First-principles data

Compound; Symmetry; Theory; Density by the RPA [g/cm³]
SrIr2Ge2; I4/mmm; derived from the RPA on the volume (on r²SCAN's orbitals); 10.94